First-principles data

r2SCAN gives HfMo3Fe8 (P3m1) an average atomic basin volume of hafnium from Bader analysis of 13.1 Å^3, an average atomic basin volume of molybdenum from Bader analysis of 16.4 Å^3 and an average atomic basin volume of iron from Bader analysis of 12.4 Å^3.

r2SCAN+rVV10 gives CsTlCu₂Se₂ (No. 63) an average atomic basin volume of cesium from Bader analysis of 37.0 Å^3, an average atomic basin volume of thallium from Bader analysis of 30.8 Å^3, an average atomic basin volume of copper from Bader analysis of 17.3 Å^3 and an average atomic basin volume of selenium from Bader analysis of 34.5 Å^3.

r2SCAN predicts that HfP₂S₆ (No. 84) has an average atomic basin volume of hafnium from Bader analysis of 12.6 Å^3, an average atomic basin volume of phosphorus from Bader analysis of 10.7 Å^3 and an average atomic basin volume of sulfur from Bader analysis of 29.4 Å^3.

r2SCAN predicts that AuInS₂ (No. 13) has an average atomic basin volume of gold from Bader analysis of 26.9 Å^3, an average atomic basin volume of indium from Bader analysis of 15.3 Å^3 and an average atomic basin volume of sulfur from Bader analysis of 24.1 Å^3.

r2SCAN gives Sc₃Mg₃Co (No. 227) an average atomic basin volume of scandium from Bader analysis of 14.9 Å^3, an average atomic basin volume of magnesium from Bader analysis of 23.8 Å^3 and an average atomic basin volume of cobalt from Bader analysis of 35.8 Å^3.

r2SCAN gives PtAgAu₄ (No. 36) an average atomic basin volume of platinum from Bader analysis of 17.6 Å^3, an average atomic basin volume of silver from Bader analysis of 14.9 Å^3 and an average atomic basin volume of gold from Bader analysis of 17.5 Å^3.

r2SCAN gives V4GeC2Sb (P-6m2) an average atomic basin volume of vanadium from Bader analysis of 9.2 Å^3, an average atomic basin volume of germanium from Bader analysis of 19.0 Å^3, an average atomic basin volume of carbon from Bader analysis of 11.4 Å^3 and an average atomic basin volume of antimony from Bader analysis of 22.8 Å^3.

r2SCAN gives Hf2Rh3Ir3 (Pmmm) an average atomic basin volume of hafnium from Bader analysis of 11.2 Å^3, an average atomic basin volume of rhodium from Bader analysis of 15.4 Å^3 and an average atomic basin volume of iridium from Bader analysis of 17.5 Å^3.

r2SCAN predicts that BaCu4P10 (R3m) has an average atomic basin volume of barium from Bader analysis of 26.5 Å^3, an average atomic basin volume of copper from Bader analysis of 14.9 Å^3 and an average atomic basin volume of phosphorus from Bader analysis of 20.0 Å^3.

r2SCAN predicts that CeNiScSe₃ (No. 63) has an average atomic basin volume of cerium from Bader analysis of 20.6 Å^3, an average atomic basin volume of nickel from Bader analysis of 13.6 Å^3, an average atomic basin volume of scandium from Bader analysis of 10.8 Å^3 and an average atomic basin volume of selenium from Bader analysis of 27.0 Å^3.

r2SCAN gives breathing pyrochlore CuInCr₄Se₈ an average atomic basin volume of copper from Bader analysis of 16.2 Å^3, an average atomic basin volume of indium from Bader analysis of 20.5 Å^3, an average atomic basin volume of chromium from Bader analysis of 10.8 Å^3 and an average atomic basin volume of selenium from Bader analysis of 27.6 Å^3.

r2SCAN gives YSc₃ (No. 59) an average atomic basin volume of yttrium from Bader analysis of 25.1 Å^3 and an average atomic basin volume of scandium from Bader analysis of 26.9 Å^3.

r2SCAN+rVV10 predicts that C₁₈H₁₀S₂ (No. 14) has an average atomic basin volume of carbon from Bader analysis of 10.4 Å^3, an average atomic basin volume of hydrogen from Bader analysis of 6.4 Å^3 and an average atomic basin volume of sulfur from Bader analysis of 24.9 Å^3.

r2SCAN+rVV10 gives Cs₃Ce₂PuTe₆ (No. 12) an average atomic basin volume of cesium from Bader analysis of 40.9 Å^3, an average atomic basin volume of cerium from Bader analysis of 23.2 Å^3, an average atomic basin volume of plutonium from Bader analysis of 23.9 Å^3 and an average atomic basin volume of tellurium from Bader analysis of 51.0 Å^3.

r2SCAN gives MnRu₃Ga₂ (No. 65) an average atomic basin volume of manganese from Bader analysis of 9.9 Å^3, an average atomic basin volume of ruthenium from Bader analysis of 16.2 Å^3 and an average atomic basin volume of gallium from Bader analysis of 11.0 Å^3.

r2SCAN+U predicts that InCrTeO6 (P-31c) has an average atomic basin volume of indium from Bader analysis of 11.8 Å^3, an average atomic basin volume of chromium from Bader analysis of 7.6 Å^3, an average atomic basin volume of tellurium from Bader analysis of 8.4 Å^3 and an average atomic basin volume of oxygen from Bader analysis of 12.5 Å^3.